Simulation summary

According to r²SCAN, a neutral H$_{\mathrm{i}}$ center in Na$_2$K$_2$SSe in P4mm (24-atom cell, from the pure elements) has a formation enthalpy of 1.8 eV.